Within r²SCAN, LaTiAsO2 (Cmcm) (at 300 K) (remark: metallic, and in good metals electrons carry most of the heat; the lattice part leaves out scattering by electrons, so may be too high) is found to have a single-grain lattice thermal conductivity κ_l (a axis, 100 nm grain) of 5.7 W/m·K, a lattice contribution to the thermal conductivity along b within one grain of size 100 nm of 4.3 W/m·K and a lattice thermal conductivity κ_L of an individual 100 nm crystallite along the c axis of 5.0 W/m·K.

Within r²SCAN+rVV10, Ba2PaAs3 (C2/m) is found to have an energy above the hull (EAH) of 0.0 meV atom⁻¹, an E_coh of 4.79 eV per atom, a volumetric mass density of 6.37 g/cc and a formation enthalpy with spin-orbit coupling of -1.390 eV per atom.

Within r²SCAN with HSE06 band edges, a Mg-on-Mo antisite defect (MgMo) in double perovskite Ba2MgMoO6 (optimal growth conditions for forming the defect) is found to have a defect formation energy at the valence band maximum (q = -4) of 11.14 eV.

Within r²SCAN+U, Rb2PuO2Cl4 (C2/m) is found to have a computed electronic band gap of 1.75 eV.

tetragonal LaPd2ZnAl (I-4m2) was studied in r²SCAN, where its La 5d partial density of states at the Fermi level per eV per La atom equals 0.75, its La 4f partial density of states at the Fermi level per eV per La atom equals 0.11, its Pd 4d partial density of states at the Fermi level per eV per Pd atom equals 0.18, its Zn 3d partial density of states at the Fermi level per eV per Zn atom equals 0.008 and its Al 3p partial density of states at the Fermi level per eV per Al atom equals 0.62.

trigonal Fr2CeF6 (P-3m1) was studied in r²SCAN+U, where its number of 5d electrons per cerium atom in filled states equals 1.2, its occupied Ce 5d band centre relative to the VBM equals -1.73 eV, its number of 4f electrons per cerium atom in filled states equals 0.8, its occupied Ce 4f band centre relative to the VBM equals -0.64 eV, its number of 2p electrons per fluorine atom in filled states equals 5.5 and its occupied F 2p band centre relative to the VBM equals -0.83 eV.

Within r²SCAN, rhombohedral Zn2MnAl3S8 (R-3m) is found to have a computed band gap of the insulating spin channel of 1.88 eV.

A two-dimensional (2D) nanosheet of monoclinic NbAsSe5 (P2_1/m) (N = 2 layers) was studied in LDA (remark: doubtful), where its vacuum work function equals 4.85 eV.

Within r²SCAN, monoclinic La6Rh2N (P2_1/c) is found to have a magnetization of 0.034 T and a P(E_F) of -11 %.

Within r²SCAN, triclinic Cr2Ni9Ir (P-1) is found to have a computed electronic band gap of 0.00 eV.

rhombohedral La3DyO6 (R-3) was studied in HSE06 (remark: 4f levels left out), where its computed electronic band gap equals 5.34 eV.

a-Si10B35C55 (2.907 g/cc) was studied in r²SCAN+rVV10 (remark: a learned potential made the glass), where its cell pressure equals 9.7 GPa.